Crystal	Space group	experimental value	Functional	Remark	Result
amorphous W79Si21	-	-	r²SCAN	a learned potential made the glass; some cells are partly ordered	mass density ρ$_{m}$ 16.2 g/cc
Ga$_{2}$BeGeN$_{4}$	No. 31	-	r²SCAN	-	crystallographic density D$_{x}$ 5.60 g/cc; energy relative to the most stable decomposition products 19 meV atom⁻¹; atomisation energy per atom 4.75 eV per atom
Pt$_{4}$EuGe$_{12}$	No. 204	-	r²SCAN	-	crystallographic density D$_{x}$ 9.22 g/cc
HfMgAs$_{2}$	No. 166	-	GGA-PBEsol	-	crystallographic density D$_{x}$ 7.30 g/cc; energy relative to the most stable decomposition products 41 meV atom⁻¹; DOS at the Fermi level 0.20 per eV per atom
K$_{2}$Ge$_{2}$O$_{3}$	No. 166	-	r2SCAN+rVV10	-	crystallographic density D$_{x}$ 3.58 g/cc; energy relative to the most stable decomposition products 60 meV atom⁻¹; atomisation energy per atom 4.28 eV per atom
BiCu$_{6}$Ca$_{6}$SbP$_{4}$	No. 38	-	r2SCANh	-	crystallographic density D$_{x}$ 4.89 g/cc; energy relative to the most stable decomposition products 31 meV atom⁻¹
Be2SiO4	I-42d	Be2SiO4 (phenakite, R-3): density = 3 g/cm³ (natural, approximate)	r²SCAN	-	crystallographic density D$_{x}$ 3.22 g/cc; energy relative to the most stable decomposition products 75 meV atom⁻¹; atomisation energy per atom 6.31 eV per atom
amorphous Se-Sb-As (34 at.% Sb and 22 at.% As, balance Se)	-	-	r2SCAN+rVV10	a learned potential made the glass	mass density ρ$_{m}$ 5.16 g/cc